Calculated properties

Cr2Fe2O9 (C2/m) by r²SCAN+U+rVV10 -> formation energy from the elements -1.5 eV/atom
TiZr2V (F-43m) by AM05 -> formation energy from the elements 0.2 eV/atom
LiSr2AlC4N8 (Pban) by r²SCANh -> formation energy from the elements -0.8 eV/atom
Pd9VTa2 (P-3m1) by DFT-r2SCAN -> formation energy from the elements -0.4 eV/atom
PtAg2F6 (R-3) by r²SCAN+rVV10 -> formation energy from the elements -1.4 eV/atom
Tl3Sc3PaS8 (R-3m) by r²SCAN+rVV10 -> formation energy from the elements -1.6 eV/atom
Pd9Y2Te (P4/mmm) by DFT-r2SCAN -> formation energy from the elements -0.6 eV/atom
Ca2Si5N8 (P21) by DFT-r2SCAN -> formation energy from the elements -1.4 eV/atom
Cs2KNaS2 (Ibam) by r²SCAN+rVV10 -> formation energy from the elements -1.3 eV/atom
AlIrCoTi (P4222) by DFT (LDA) (remark: doubtful: it includes the strain energy of another functional's geometry) -> formation energy from the elements -0.8 eV/atom
Pd3Ag2Pb (Cmmm) by PET-OMat-S (machine-learned potential) -> formation energy from the elements -0.2 eV/atom
CaBaN (P3m1) by r²SCAN+rVV10 -> formation energy from the elements -0.7 eV/atom
NiTi3 (Pm-3n) by DFT-PBEsol -> formation energy from the elements -0.2 eV/atom
Ra2OAtF (C2/m) by r²SCAN+rVV10 -> formation energy from the elements -2.9 eV/atom
CePt3Si (P4mm) by DFT-r2SCAN -> formation energy from the elements -1.2 eV/atom
Sr2Pd3Sn4Bi (P-4m2) by DFT-r2SCAN -> formation energy from the elements -0.6 eV/atom
RbLi(NO3)2 (R-3) by DFT-r2SCAN -> formation energy from the elements -1.0 eV/atom
Ca11Si4O18S (I4/mmm) by DFT-r2SCAN -> formation energy from the elements -3.2 eV/atom
Al2GaNP2 (Cm) by RPA@r²SCAN -> formation energy from the elements -0.8 eV/atom
Sn2LaCa (Amm2) by DFT-r2SCAN -> formation energy from the elements -0.8 eV/atom
CaVxSn1−xO3 (x = 0.25) (Pnma), random solid solution by r²SCAN+U -> formation energy from the elements -2.7 eV/atom
Zn2PN3 (Cmc21) by r²SCAN+rVV10 -> formation energy from the elements -0.6 eV/atom
Hg·NH3 (Aem2) by r²SCAN+rVV10 -> formation energy from the elements -0.2 eV/atom
GaInSe2 (Pmma) by rVV10 -> formation energy from the elements -0.5 eV/atom